Calculated properties

| compound | space group | system | method | isomer shift against CaSnO3 or SnO2 (Sn) [mm/s] | quadrupole splitting (Sn) [mm/s] | field gradient Vzz (Sn) [×10²¹ V/m²] | field gradient's asymmetry (Sn) |
|---|---|---|---|---|---|---|---|
| monoclinic KBiSnS₃ | P2₁/m, #11 | 119Sn Mössbauer spectrum | r²SCAN+rVV10 | 3.13 | 1.31 | -15.7 | 0.22 |
| Y6Sn2BiTe3 | C2/m | 119Sn Mössbauer spectrum | r²SCAN+rVV10 | 1.85 | -0.10 | 1.26 | 0.02 |